DFT results

| Crystal | Space group | Functional | Result |
|---|---|---|---|
| Au7In2Bi | Cmmm | DFT-r2SCAN | ρλ along the worst axis 18.4 ×10⁻¹⁶ Ω m² |
| Y3Ru8B6 | Fmmm | DFT-r2SCAN | ρλ along the worst axis 17.8 ×10⁻¹⁶ Ω m²; spin polarization of the current 5 % |
| hexagonal Cr₄SnGeC₂ | P6̄m2 | DFT-r2SCAN | ρλ along the worst axis 117 ×10⁻¹⁶ Ω m² |
| hexagonal ZrPtGa | P6̄2m | DFT-r2SCAN | ρλ along the worst axis 437 ×10⁻¹⁶ Ω m² |
| monoclinic BaAs₃ | C2/m | r2SCAN+rVV10 | ρλ along the worst axis 803 ×10⁻¹⁶ Ω m² |
| hexagonal Ir₆Ga₃Sn₂B₂ | P6̄2m | DFT-r2SCAN | ρλ along the worst axis 32.5 ×10⁻¹⁶ Ω m² |
| orthorhombic Nb₃Ni₄Ge₄ | Immm | DFT-r2SCAN | ρλ along the worst axis 20.2 ×10⁻¹⁶ Ω m²; spin polarization of the current 3 % |
| rhombohedral Ca₂Ni₆SiP | R3̄m | DFT-r2SCAN | ρλ along the worst axis 39.7 ×10⁻¹⁶ Ω m² |
| tetragonal LaYSi | I4/mmm | DFT-r2SCAN | ρλ along the worst axis 95.9 ×10⁻¹⁶ Ω m²; spin polarization of the current 54 % |
| tetragonal YPd₂Ga₂ | I4/mmm | DFT-r2SCAN | ρλ along the worst axis 12.6 ×10⁻¹⁶ Ω m² |
| tetragonal CaSc₂Mg₃ | P4/mmm | DFT-r2SCAN | ρλ along the worst axis 20.9 ×10⁻¹⁶ Ω m² |
| tetragonal Ni₆SiAs | P4/mmm | DFT-r2SCAN | ρλ along the worst axis 22.9 ×10⁻¹⁶ Ω m² |
| PdGa2Sn | P21/m | DFT-r2SCAN | ρλ along the worst axis 13.5 ×10⁻¹⁶ Ω m² |
| monoclinic Sc₃Co₂Ga₄ | C2/m | DFT-r2SCAN | ρλ along the worst axis 46.5 ×10⁻¹⁶ Ω m² |
| La2RuAg | Amm2 | DFT-r2SCAN | ρλ along the worst axis 21.2 ×10⁻¹⁶ Ω m² |